DFT results

1. n = 3 Ruddlesden-Popper Ca₄Ti₃O₁₀, at 300 kelvin: r2SCAN meta-GGA median phonon MFP for thermal transport 3.0 nm, median group velocity of heat-carrying phonons 3.1 km/s, thermal-conductivity-weighted median phonon lifetime 1.2 ps
2. ScNi₄Zn in F4̄3m, +0.75% isotropic strain within the (001) plane: MACE-MPA-0 (machine-learned potential) energy difference ΔE with respect to the unstrained lattice 0.868 meV atom⁻¹, mean in-plane stress σ∥ (positive = tensile) 1.417 GPa
3. Hf₃Ni₃Bi₄ in I4̄3d: r2SCAN meta-GGA band-gap shift per unit pressure 4.1 meV/GPa, computed dE_g/d ln V -0.48 eV, computed change in the smallest direct energy gap per unit volumetric strain -1.29 eV, modulus of hydrostatic compression 118 GPa
4. Sc₆FeIn₂ in P6̄2m: r2SCAN meta-GGA closest Sc–Fe contact distance 2.63 Å, closest Sc–In contact distance 3.07 Å
5. HfPd2Bi in P4/mmm: r2SCAN meta-GGA Hf 5d orbital occupancy per atom 2.8, occupied Hf 5d band center relative to the Fermi level -3.26 eV, Pd 4d orbital occupancy per atom 9.2, occupied Pd 4d band center relative to the Fermi level -3.77 eV, Bi 6s orbital occupancy per atom 1.8, occupied Bi 6s band center relative to the Fermi level -11.10 eV
6. MgZrRuIr in F4̄3m, 193Ir Mössbauer spectrum: r2SCAN meta-GGA Ir isomer shift δ (vs. Ir metal) 0.83 mm/s, ΔEQ(Ir) 0.00 mm/s
7. Y₄MgRu₂Zn in R3̄m: r2SCAN meta-GGA imaginary dielectric function ε2 (interband only) at 3 eV 12, imaginary dielectric function ε2 (interband only) at 5 eV 8.5
8. Ta₄Pd₃Pt₃ in Cmmm: r2SCAN meta-GGA formation energy per atom -0.5 eV/atom